First-principles data

crystal	symmetry	system	functional	result
C₂₀H₃₄N₄O₄S₂	P1̄, #2	-	r²SCAN with spin–orbit coupling	valence spin splitting 0.00 meV; valence spin splitting coefficient α 0.00 eV Å; conduction spin splitting 0.00 meV; conduction spin splitting coefficient α 0.00 eV Å
Ni₁₀ScCa	Pmmm, #47	-	r²SCAN with spin–orbit coupling	orbital moments (spins along a, Sc) -0.004 μB; orbital moments (spins along b, Sc) -0.003 μB
C8H8N2Se	P21/c	-	r²SCAN+rVV10	energy above hull 157 meV/atom; cohesive energy 4.91 eV/atom; density 1.83 g/cm³
Na2Sb5O3(SCN)2F9	P-1	-	r²SCAN+rVV10	hole mass (at 23° from a) 2.0 m_e; hole mass (at 8° from [1−10]) 2.8 m_e
Re2OBr8	P-1	-	r²SCAN+rVV10	magnetic moment 0.00 μB per atom
Pd5PbP	P4/mmm	(111) surface	r²SCAN	work function 4.59 eV
CoGa2O4	P4122	-	r²SCAN+U	electrons per atom (filled shells, Co 3d) 7.2; band centre from the valence band top (filled shells, Co 3d) -2.45 eV; electrons per atom (filled shells, Ga 4s) 0.5; band centre from the valence band top (filled shells, Ga 4s) -6.77 eV; electrons per atom (filled shells, Ga 4p) 0.7; band centre from the valence band top (filled shells, Ga 4p) -4.74 eV
C15 HfV2	Fd-3m	-	GGA-PBEsol	lowest optical phonon at the zone centre (negative if imaginary) -34.61 cm⁻¹